When NpSc3K3Te8 in R-3m, No. 166 is calculated with r2SCAN+rVV10, the mean Bader effective charge Q_B of K is 0.79 e, the mean Bader effective charge Q_B of Sc is 1.72 e, the mean Bader effective charge Q_B of Np is 1.70 e and the mean Bader effective charge Q_B of Te is -1.15 e.

When C28H32CdN2O4P2S4 in P-1, No. 2 is calculated with r2SCAN+rVV10, the mean Bader effective charge Q_B of N is -1.33 e, the mean Bader effective charge Q_B of H is 0.06 e, the mean Bader effective charge Q_B of Cd is 1.12 e, the mean Bader effective charge Q_B of C is 0.12 e, the mean Bader effective charge Q_B of P is 2.57 e and the mean Bader effective charge Q_B of O is -1.26 e.

We ran DFT-r2SCAN on Ga2Pd2Y in I4/mmm, No. 139 and found that its mean Bader effective charge Q_B of Y is 1.81 e, its mean Bader effective charge Q_B of Pd is -1.17 e and its mean Bader effective charge Q_B of Ga is 0.26 e.

When La2YSn in P4/mmm is calculated with DFT-r2SCAN, the mean Bader effective charge Q_B of La is 0.50 e, the mean Bader effective charge Q_B of Y is 0.99 e and the mean Bader effective charge Q_B of Sn is -2.00 e.

We ran DFT-r2SCAN on Cu2LaSrSi2 in P-3m1, No. 164 and found that its mean Bader effective charge Q_B of Sr is 1.39 e, its mean Bader effective charge Q_B of La is 1.57 e, its mean Bader effective charge Q_B of Cu is -0.53 e and its mean Bader effective charge Q_B of Si is -0.95 e.

We ran DFT-r2SCAN on Zr2GeAs3 in P-4m2, No. 115 and found that its mean Bader effective charge Q_B of Zr is 1.68 e, its mean Bader effective charge Q_B of Ge is -0.33 e and its mean Bader effective charge Q_B of As is -1.01 e.

We ran r2SCAN+rVV10 on TlRb2Sb in P2_1/m, No. 11 and found that its mean Bader effective charge Q_B of Rb is 0.72 e, its mean Bader effective charge Q_B of Tl is -0.26 e and its mean Bader effective charge Q_B of Sb is -1.18 e.

We ran DFT-r2SCAN on GaNi2La in R-3m, No. 166 and found that its mean Bader effective charge Q_B of La is 1.40 e, its mean Bader effective charge Q_B of Ni is -0.63 e and its mean Bader effective charge Q_B of Ga is -0.13 e.

When Ca3P2 in P-3m1 is calculated with r2SCAN+rVV10, the mean Bader effective charge Q_B of Ca is 1.41 e and the mean Bader effective charge Q_B of P is -2.11 e.

When CaRbGeBr5 in C2/c, No. 15 is calculated with r2SCAN+rVV10, the mean Bader effective charge Q_B of Rb is 0.86 e, the mean Bader effective charge Q_B of Ca is 1.57 e, the mean Bader effective charge Q_B of Ge is 1.01 e and the mean Bader effective charge Q_B of Br is -0.69 e.

We ran DFT-r2SCAN on ZnPd6Ni2 in Fmmm, No. 69 and found that its mean Bader effective charge Q_B of Ni is 0.31 e, its mean Bader effective charge Q_B of Pd is -0.20 e and its mean Bader effective charge Q_B of Zn is 0.55 e.

When AlTiRu2 in P4/mmm, No. 123 is calculated with DFT-r2SCAN, the mean Bader effective charge Q_B of Ru is -1.70 e, the mean Bader effective charge Q_B of Ti is 1.46 e and the mean Bader effective charge Q_B of Al is 1.94 e.